{"compound": "orthorhombic yttrium orthovanadate (YVO4)", "space_group": "Cmcm, #63", "system": "substitutional Cl on the O site (Cl(O)), site (0, 0.26, 0.06), multiplicity 8, Wyckoff letter f", "method": "r2SCAN with HSE06 band edges", "remark": "further charges may be stable", "0–0 transition energy for hole capture starting from charge state 0 [eV]": 3.38, "lattice relaxation energy for hole capture by the 0 charge state [eV]": 1.20, "average vibrational quantum for hole capture by a center of charge 0 [meV]": 73, "lower bound to the Huang-Rhys S factor for hole capture at a centre in charge state 0": 16.4, "classical barrier ΔEb for non-radiative hole capture in the 0 charge state [eV]": 0.98, "Eem (radiative h⁺ capture, initial charge 0) [eV]": 2.17}
{"compound": "B6O", "space_group": "R-3m", "system": "N on O's site", "method": "r2SCAN with HSE06 band edges", "remark": "further charges may be stable", "0–0 transition energy for hole capture starting from charge state -1 [eV]": 1.54, "lattice relaxation energy for hole capture by the -1 charge state [eV]": 0.15, "average vibrational quantum for hole capture by a center of charge -1 [meV]": 96, "lower bound to the Huang-Rhys S factor for hole capture at a centre in charge state -1": 1.6, "Eem (radiative h⁺ capture, initial charge -1) [eV]": 1.38}
{"compound": "2H-tungsten disulfide", "space_group": "P63/mmc, #194", "system": "substitutional F on the S site (FS)", "method": "r2SCAN+rVV10 with HSE06 band edges", "zero-phonon energy for electron capture at a centre of charge +1 [eV]": 1.03, "structural relaxation energy after a defect of charge +1 captures an electron [eV]": 0.40, "average phonon energy for electron capture in charge state +1 [meV]": 25, "HR factor S, lower limit (e⁻ capture, charge state +1)": 15.8, "classical electron capture barrier ΔEb (initial charge +1) [eV]": 0.25, "peak emission energy Eem for electron capture at charge +1 (if radiative) [eV]": 0.63}
{"compound": "rhombohedral YZnPO", "space_group": "R-3m, #166", "system": "substitutional Al on the Zn site (AlZn)", "method": "r2SCAN with HSE06 band edges", "0–0 transition energy for hole capture starting from charge state 0 [eV]": 1.81, "lattice relaxation energy for hole capture by the 0 charge state [eV]": 0.57, "average vibrational quantum for hole capture by a center of charge 0 [meV]": 50, "lower bound to the Huang-Rhys S factor for hole capture at a centre in charge state 0": 11.5, "classical barrier ΔEb for non-radiative hole capture in the 0 charge state [eV]": 0.67, "Eem (radiative h⁺ capture, initial charge 0) [eV]": 1.24}
{"compound": "ScF3", "space_group": "Pm-3m", "system": "interstitial H", "method": "r2SCAN with HSE06 band edges", "0–0 transition energy for hole capture starting from charge state -1 [eV]": 5.89, "lattice relaxation energy for hole capture by the -1 charge state [eV]": 3.39, "Eem (radiative h⁺ capture, initial charge -1) [eV]": 2.50, "emission linewidth at 300 K for hole capture by the -1 charge state [eV]": 1.12}
{"compound": "orthorhombic Ag2CdSnSe2S2", "space_group": "Fmm2, #42", "system": "S vacancy (VS)", "method": "r2SCAN+rVV10 with HSE06 band edges", "remark": "further charges may be stable", "0–0 transition energy for hole capture starting from charge state +1 [eV]": 0.47, "lattice relaxation energy for hole capture by the +1 charge state [eV]": 0.17, "average vibrational quantum for hole capture by a center of charge +1 [meV]": 16, "lower bound to the Huang-Rhys S factor for hole capture at a centre in charge state +1": 10.8, "classical barrier ΔEb for non-radiative hole capture in the +1 charge state [eV]": 0.13, "Eem (radiative h⁺ capture, initial charge +1) [eV]": 0.30}
{"compound": "rhombohedral GaAlP2", "space_group": "R3m, #160", "system": "P-on-Ga antisite defect (PGa)", "method": "r2SCAN with HSE06 band edges", "0–0 transition energy for hole capture starting from charge state +1 [eV]": 1.13, "lattice relaxation energy for hole capture by the +1 charge state [eV]": 0.29, "average vibrational quantum for hole capture by a center of charge +1 [meV]": 37, "lower bound to the Huang-Rhys S factor for hole capture at a centre in charge state +1": 7.8, "classical barrier ΔEb for non-radiative hole capture in the +1 charge state [eV]": 0.62, "Eem (radiative h⁺ capture, initial charge +1) [eV]": 0.85}
{"compound": "cubic TaRuSb", "space_group": "F-43m, #216", "system": "substitutional C on the Sb site (CSb)", "method": "r2SCAN with HSE06 band edges", "zero-phonon energy for electron capture at a centre of charge 0 [eV]": 0.72, "structural relaxation energy after a defect of charge 0 captures an electron [eV]": 0.25, "average phonon energy for electron capture in charge state 0 [meV]": 23, "HR factor S, lower limit (e⁻ capture, charge state 0)": 10.6, "classical electron capture barrier ΔEb (initial charge 0) [eV]": 0.22, "peak emission energy Eem for electron capture at charge 0 (if radiative) [eV]": 0.47}
{"compound": "Cs2Te2", "space_group": "Pbam", "system": "Br on Te's site", "method": "r2SCAN+rVV10 with HSE06 band edges", "zero-phonon energy for electron capture at a centre of charge 0 [eV]": 1.02, "structural relaxation energy after a defect of charge 0 captures an electron [eV]": 0.69, "average phonon energy for electron capture in charge state 0 [meV]": 8, "HR factor S, lower limit (e⁻ capture, charge state 0)": 84.8, "classical electron capture barrier ΔEb (initial charge 0) [eV]": 0.04}
{"compound": "triclinic Hf7ZrO16", "space_group": "P1, #1", "system": "substitutional Al on the Hf site (AlHf), site at 0.53 0.03 0.56, multiplicity 1, Wyckoff letter a", "method": "r2SCAN with HSE06 band edges", "zero-phonon energy for electron capture at a centre of charge 0 [eV]": 4.88, "structural relaxation energy after a defect of charge 0 captures an electron [eV]": 1.25, "average phonon energy for electron capture in charge state 0 [meV]": 54, "HR factor S, lower limit (e⁻ capture, charge state 0)": 23.1, "peak emission energy Eem for electron capture at charge 0 (if radiative) [eV]": 3.63}
{"compound": "monoclinic Hf2TeS6", "space_group": "C2/m, #12", "system": "Te vacancy (VTe)", "method": "r2SCAN+rVV10 with HSE06 band edges", "zero-phonon energy for electron capture at a centre of charge -3 [eV]": 1.22, "structural relaxation energy after a defect of charge -3 captures an electron [eV]": 0.48, "average phonon energy for electron capture in charge state -3 [meV]": 23, "HR factor S, lower limit (e⁻ capture, charge state -3)": 20.6, "classical electron capture barrier ΔEb (initial charge -3) [eV]": 0.29, "peak emission energy Eem for electron capture at charge -3 (if radiative) [eV]": 0.74}
{"compound": "monoclinic K3Al2As3", "space_group": "P21/m, #11", "system": "As vacancy (VAs), Wyckoff 2e, x = 0.67, y = 0.25, z = 0.26", "method": "r2SCAN+rVV10 with HSE06 band edges", "0–0 transition energy for hole capture starting from charge state 0 [eV]": 1.54, "lattice relaxation energy for hole capture by the 0 charge state [eV]": 0.41, "average vibrational quantum for hole capture by a center of charge 0 [meV]": 22, "lower bound to the Huang-Rhys S factor for hole capture at a centre in charge state 0": 18.5, "classical barrier ΔEb for non-radiative hole capture in the 0 charge state [eV]": 0.77, "Eem (radiative h⁺ capture, initial charge 0) [eV]": 1.12}
{"compound": "wurtzite GaN", "space_group": "P63mc", "system": "Cr on Ga's site", "method": "r2SCAN with HSE06 band edges", "0–0 transition energy for hole capture starting from charge state 0 [eV]": 2.37, "lattice relaxation energy for hole capture by the 0 charge state [eV]": 0.59, "average vibrational quantum for hole capture by a center of charge 0 [meV]": 75, "lower bound to the Huang-Rhys S factor for hole capture at a centre in charge state 0": 7.9, "classical barrier ΔEb for non-radiative hole capture in the 0 charge state [eV]": 1.33, "Eem (radiative h⁺ capture, initial charge 0) [eV]": 1.78}
{"compound": "icosahedral boron arsenide (B6As)", "system": "substitutional Te on the As site (TeAs)", "method": "r2SCAN with HSE06 band edges", "remark": "further charges may be stable", "0–0 transition energy for hole capture starting from charge state 0 [eV]": 2.80, "lattice relaxation energy for hole capture by the 0 charge state [eV]": 0.27, "average vibrational quantum for hole capture by a center of charge 0 [meV]": 44, "lower bound to the Huang-Rhys S factor for hole capture at a centre in charge state 0": 6.2, "classical barrier ΔEb for non-radiative hole capture in the 0 charge state [eV]": 5.87, "Eem (radiative h⁺ capture, initial charge 0) [eV]": 2.52}
{"compound": "monoclinic GeAsSe", "space_group": "C2/m, #12", "system": "substitutional Cl on the Se site (ClSe)", "method": "r2SCAN+rVV10 with HSE06 band edges", "remark": "further charges may be stable", "0–0 transition energy for hole capture starting from charge state -1 [eV]": 0.56, "lattice relaxation energy for hole capture by the -1 charge state [eV]": 0.10, "average vibrational quantum for hole capture by a center of charge -1 [meV]": 26, "classical barrier ΔEb for non-radiative hole capture in the -1 charge state [eV]": 0.53, "Eem (radiative h⁺ capture, initial charge -1) [eV]": 0.46, "emission linewidth at 300 K for hole capture by the -1 charge state [eV]": 0.18}
{"compound": "tetragonal MgCd2ZnSe4", "space_group": "I-4, #82", "system": "substitutional Ni on the Mg site (NiMg)", "method": "r2SCAN+rVV10 with HSE06 band edges", "zero-phonon energy for electron capture at a centre of charge +1 [eV]": 1.80, "structural relaxation energy after a defect of charge +1 captures an electron [eV]": 0.25, "average phonon energy for electron capture in charge state +1 [meV]": 21, "HR factor S, lower limit (e⁻ capture, charge state +1)": 12.2, "classical electron capture barrier ΔEb (initial charge +1) [eV]": 2.36, "peak emission energy Eem for electron capture at charge +1 (if radiative) [eV]": 1.55}